Simulation summary

Crystal; Space group; System; Functional; Remark; Result
monoclinic CoZnSn intermetallic; No. 11; -; r²SCAN; -; density of electronic states at εF 0.39 per eV per atom
face-centered cubic Pb(100)/ferroelectric orthorhombic HfO2(100) interface; -; -; r2SCAN+rVV10; this method failed a lab check: work of separation; interface separation energy 0.485 J/m^2
CaGe3S4; Pm; Na substituting for Ca, 1 in 4; r2SCAN+rVV10; -; "calculated widest band gap in the vicinity of the Fermi level 0.674 eV; calculated gap between the highest occupied and lowest unoccupied levels 0.000 eV"
monoclinic CsC2AsH6Se2; No. 15; -; r²SCAN; -; highest LO frequency of the IR-active modes 3131 cm⁻¹
amorphous Al59P23Si18 oxide; -; -; r2SCAN+rVV10; "a learned potential made the glass; this method failed its lab check; its conductivities tend to be low"; "Allen–Feldman thermal conductivity κAF at T = 100 K 0.473 W/(m·K); Allen–Feldman thermal conductivity κAF at T = 150 K 0.682 W/(m·K); Allen–Feldman thermal conductivity κAF at T = 200 K 0.834 W/(m·K); Allen–Feldman thermal conductivity κAF at T = 250 K 0.944 W/(m·K); Allen–Feldman thermal conductivity κAF at T = 400 K 1.13 W/(m·K); Allen–Feldman thermal conductivity κAF at T = 500 K 1.20 W/(m·K)"
orthorhombic barium erbium copper selenide BaErCuSe3; No. 63; -; r2SCAN+rVV10 and r2SCAN; -; "αe 1.49; conduction-band polaron binding energy 33 meV; electron polaron mass 0.73 m_e; Fröhlich coupling constant α for holes 1.55; polaron binding energy for holes 34 meV; hole effective mass including the polaron correction 0.75 m_e"
CaMgBiH; P4/nmm; -; r²SCAN; -; softest optical mode frequency at q = 0 (negative if unstable) 67.07 cm⁻¹
tetragonal beryllium copper fluoride BeCu2F4; No. 121; -; SCAN; -; electron effective mass 0.69 m_e